With HSE06 + SOC, we obtain for negative charge carriers (e⁻) in monoclinic Li2O3Zr a (S²σ/τ)_max at T = 300 K subject to abs(S) ≥ 100 μV/K of 4.8 ×10¹⁰ W/(m K² s).

With HSE06 + SOC, we obtain for holes in the valence band of AgBa2Bi (space group No. 225) a maximum PF/τ at 300 K of 20 ×10¹⁰ W/(m K² s), a maximum PF/τ at 600 K of 61 ×10¹⁰ W/(m K² s) and a maximum PF/τ at 900 K of 100 ×10¹⁰ W/(m K² s).

With r2SCAN + SOC, we obtain for holes in the valence band of BaBi2Mg2 (space group No. 164) (remark: The undoped crystal's own electrons and holes change the coefficient by 10 μV/K or more up to 10¹⁸ per cm³ at 600 K and up to 10¹⁹ at 900 K, and the second set's often at heavier doping and lower temperature too. Those values hang on the gap, and on giving electrons and holes the same relaxation time. r2SCAN usually makes a gap too narrow. HSE06 gives these bands a gap of 0.50 eV) a (S²σ/τ)_max at T = 900 K subject to abs(S) ≥ 100 μV/K of 22 ×10¹⁰ W/(m K² s).

Calculations on negative charge carriers (e⁻) in LaNO2Ti (space group No. 24) with HSE06 + SOC yield a maximum PF/τ at 300 K of 14 ×10¹⁰ W/(m K² s), a maximum PF/τ at 600 K of 46 ×10¹⁰ W/(m K² s) and a maximum PF/τ at 900 K of 81 ×10¹⁰ W/(m K² s).

With r2SCAN + SOC, we obtain for electrons in Ca4SnS5 (space group I4) a maximum PF/τ at 300 K of 31 ×10¹⁰ W/(m K² s), a maximum PF/τ at 600 K of 73 ×10¹⁰ W/(m K² s) and a maximum PF/τ at 900 K of 110 ×10¹⁰ W/(m K² s).

With r2SCAN + SOC, we obtain for negative charge carriers (e⁻) in CeNa8O18Si6 (space group No. 166) (remark: The undoped crystal's own electrons and holes change the coefficient by 10 μV/K or more up to 10¹⁸ per cm³ at 900 K, and the second set's often at heavier doping and lower temperature too. Those values hang on the gap, and on giving electrons and holes the same relaxation time. r2SCAN usually makes a gap too narrow. HSE06 gives these bands a gap of 3.84 eV; The electrons are so heavy that they may hop rather than move in bands, which the calculation assumes) a maximum PF/τ at 900 K of 0.0027 ×10¹⁰ W/(m K² s).

Calculations on negative charge carriers (e⁻) in BaGe2O7Zr (space group No. 5) with r2SCAN + SOC yield a (S²σ/τ)_max at T = 300 K subject to abs(S) ≥ 100 μV/K of 2.9 ×10¹⁰ W/(m K² s) and a (S²σ/τ)_max at T = 600 K subject to abs(S) ≥ 100 μV/K of 7.6 ×10¹⁰ W/(m K² s).

Calculations on negative charge carriers (e⁻) in O3Pm2 (space group No. 164) with HSE06 yield a maximum PF/τ at 300 K of 6.9 ×10¹⁰ W/(m K² s), a maximum PF/τ at 600 K of 27 ×10¹⁰ W/(m K² s) and a maximum PF/τ at 900 K of 51 ×10¹⁰ W/(m K² s).